Calculated properties

Formula  Space group  Theory  Result
La4Pd3Si  Pmm2  r²SCAN  formation energy relative to the convex hull 24 meV atom⁻¹; E_coh 4.90 eV atom⁻¹; density of states at the Fermi energy 0.72 per eV per atom; bare electronic specific heat coefficient γ 13.52 mJ/(mol K²); mass per unit volume 7.21 g/cc
Rb3AgPd2F9  P-3m1  r²SCAN  formation energy relative to the convex hull 13 meV atom⁻¹; E_coh 3.54 eV atom⁻¹; density of states at the Fermi energy 0.21 per eV per atom; bare electronic specific heat coefficient γ 7.3 mJ/(mol K²); mass per unit volume 5.14 g/cc
Y6As5S  #12  r²SCAN  formation energy relative to the convex hull 0.0 meV atom⁻¹; E_coh 5.43 eV atom⁻¹; density of states at the Fermi energy 0.16 per eV per atom; bare electronic specific heat coefficient γ 4.7 mJ/(mol K²); mass per unit volume 5.39 g/cc
Ba2LaRhO6  Fm-3m  r²SCAN  formation energy relative to the convex hull 0.0 meV atom⁻¹; E_coh 5.52 eV atom⁻¹; density of states at the Fermi energy 0.38 per eV per atom; bare electronic specific heat coefficient γ 8.9 mJ/(mol K²); mass per unit volume 6.50 g/cc
Ra3Bi2FeO9  #164  r²SCAN+U  formation energy relative to the convex hull 3 meV atom⁻¹; density of states at the Fermi energy 0.08 per eV per atom; bare electronic specific heat coefficient γ 2.9 mJ/(mol K²); mass per unit volume 9.29 g/cc; formation energy with SOC -2.000 eV atom⁻¹
BaMg6Zn2  #123  r²SCAN  formation energy relative to the convex hull 28 meV atom⁻¹; E_coh 1.79 eV atom⁻¹; density of states at the Fermi energy 0.49 per eV per atom; bare electronic specific heat coefficient γ 10.35 mJ/(mol K²); mass per unit volume 3.12 g/cc
V6WMo5  #71  r²SCAN  formation energy relative to the convex hull 2 meV atom⁻¹; E_coh 5.47 eV atom⁻¹; density of states at the Fermi energy 0.66 per eV per atom; bare electronic specific heat coefficient γ 18.6 mJ/(mol K²); mass per unit volume 9.37 g/cc; formation energy with SOC -0.119 eV atom⁻¹
RbLi4Cu3Cl12  #204  r²SCAN  formation energy relative to the convex hull 44 meV atom⁻¹; E_coh 3.08 eV atom⁻¹; density of states at the Fermi energy 0.70 per eV per atom; bare electronic specific heat coefficient γ 33.0 mJ/(mol K²); mass per unit volume 2.95 g/cc
Dy2Mn12P7  #174  r²SCAN  formation energy relative to the convex hull 0.0 meV atom⁻¹; density of states at the Fermi energy 0.53 per eV per atom; bare electronic specific heat coefficient γ 26.2 mJ/(mol K²); mass per unit volume 6.75 g/cc; total mag. moment w/o 4f contribution 0.00 μB per formula unit
BaCa2Ge2  P21/m  r²SCAN  formation energy relative to the convex hull 71 meV atom⁻¹; E_coh 3.46 eV atom⁻¹; density of states at the Fermi energy 0.26 per eV per atom; bare electronic specific heat coefficient γ 3.05 mJ/(mol K²); mass per unit volume 3.91 g/cc
BaAuP  #194  r²SCAN+rVV10  formation energy relative to the convex hull 0.0 meV atom⁻¹; E_coh 4.23 eV atom⁻¹; density of states at the Fermi energy 0.08 per eV per atom; bare electronic specific heat coefficient γ 0.54 mJ/(mol K²); mass per unit volume 7.98 g/cc; formation energy with SOC -1.046 eV atom⁻¹
Ti5NbBi2  #115  r²SCAN  formation energy relative to the convex hull 26 meV atom⁻¹; E_coh 4.46 eV atom⁻¹; density of states at the Fermi energy 0.55 per eV per atom; bare electronic specific heat coefficient γ 10.48 mJ/(mol K²); mass per unit volume 8.27 g/cc; formation energy with SOC -0.127 eV atom⁻¹
BaZn2Ga  #166  r²SCAN  formation energy relative to the convex hull 101 meV atom⁻¹; E_coh 2.23 eV atom⁻¹; density of states at the Fermi energy 0.66 per eV per atom; bare electronic specific heat coefficient γ 6.24 mJ/(mol K²); mass per unit volume 5.70 g/cc
YZnGe  #187  r²SCAN  formation energy relative to the convex hull 25 meV atom⁻¹; E_coh 3.91 eV atom⁻¹; density of states at the Fermi energy 0.38 per eV per atom; bare electronic specific heat coefficient γ 2.67 mJ/(mol K²); mass per unit volume 6.20 g/cc
La2Pd2Pt4Si  #139  r²SCAN  formation energy relative to the convex hull 51 meV atom⁻¹; E_coh 5.83 eV atom⁻¹; density of states at the Fermi energy 0.41 per eV per atom; bare electronic specific heat coefficient γ 8.82 mJ/(mol K²); mass per unit volume 12.66 g/cc; formation energy with SOC -0.966 eV atom⁻¹
Y2Pd4Pt2B  #139  r²SCAN  formation energy relative to the convex hull 0.0 meV atom⁻¹; E_coh 5.64 eV atom⁻¹; density of states at the Fermi energy 0.49 per eV per atom; bare electronic specific heat coefficient γ 10.44 mJ/(mol K²); mass per unit volume 11.42 g/cc; formation energy with SOC -0.936 eV atom⁻¹